{"formula": "Mg14CuCoO16 (magnesium copper cobalt oxide)", "sg": "P4/mmm", "xc": "PBEsol", "unit cell volume (32 atoms) [Å³]": 297.5}
{"formula": "SrCa2N2 (strontium calcium nitride)", "sg": "Ibca", "xc": "r2SCAN+U", "unit cell volume (Z = 16) [Å³]": 1596}
{"formula": "L12 PtCo3", "xc": "PBEsol", "unit cell volume [Å³]": 46.85, "number of atoms in the cell": 4, "volume per atom [Å³]": 11.71}
{"formula": "Sr2Cd(PO4)2", "sg": "R-3m", "xc": "r2SCAN", "unit cell volume (hexagonal axes, Z = 3) [Å³]": 478.9}
{"formula": "CuAlAsCl", "sg": "R3m", "xc": "PBEsol+U", "unit cell volume (hexagonal axes, Z = 3) [Å³]": 255.5, "volume per atom [Å³]": 21.29}
{"formula": "Mo3Hg intermetallic", "sg": "Pm-3n", "xc": "MS-B86bl", "unit cell volume (8 atoms) [Å³]": 130.7}
{"formula": "FePt6Zn intermetallic", "sg": "P4/mmm", "xc": "MACE-MPA-0 (machine-learned potential)", "unit cell volume (8 atoms) [Å³]": 120.4}
{"formula": "La2ScInO6", "sg": "P21/c", "xc": "PBEsol", "unit cell volume [Å³]": 269.7, "number of formula units Z": 2}